r²SCAN predicts that a dilute Zr solute in antiperovskite Ti3InN (remark: it replaces Ti) has a heat of solution at saturation of 0.34 eV and a change of volume of 6.4 Å³ per solute atom.
r²SCAN gives a dilute Si solute in CaPd2P2 [I4/mmm] (remark: it replaces P) a heat of solution at saturation of 0.32 eV and a change of volume of 1.5 Å³ per solute atom.
r²SCAN predicts that a dilute Hf solute in tetragonal SrRuO3 [I4/mcm] (remark: it replaces Ru) has a heat of solution at saturation of 0.03 eV and a change of volume of 7.2 Å³ per solute atom.
r²SCAN gives a dilute Si solute in DyFeC2 [Amm2] (remark: it replaces Fe) a heat of solution at saturation of 2.07 eV and a change of volume of -1.7 Å³ per solute atom.
r²SCAN predicts that a dilute Pd solute in ErCu4Al8 [I4/mmm] (remark: it replaces Cu) has a heat of solution at saturation of 0.01 eV and a change of volume of 3.6 Å³ per solute atom.
r²SCAN gives a dilute Sn solute in ScZrMo4 [F-43m] (remark: it replaces Mo) a heat of solution at saturation of 1.86 eV and a change of volume of 6.3 Å³ per solute atom.
r²SCAN gives a dilute In solute in MoN [P63/mmc] (remark: it replaces Mo) a heat of solution at saturation of 2.95 eV and a change of volume of 6.3 Å³ per solute atom.
r²SCAN gives a dilute La solute in Sr2RhO4 [I4/mmm] (remark: it replaces Sr) a heat of solution at saturation of 0.01 eV and a change of volume of 2.1 Å³ per solute atom.
r²SCAN gives a dilute Cu solute in Y6Co2Ga [Immm] (remark: it replaces Ga) a heat of solution at saturation of -0.12 eV and a change of volume of -3.4 Å³ per solute atom.
r²SCAN predicts that a dilute Sn solute in ε-Ti2N [P42/mnm] (remark: it replaces Ti) has a heat of solution at saturation of 4.40 eV and a change of volume of 6.3 Å³ per solute atom.
r²SCAN gives a dilute In solute in rock-salt VN (remark: it replaces V) a heat of solution at saturation of 3.11 eV and a change of volume of 8.6 Å³ per solute atom.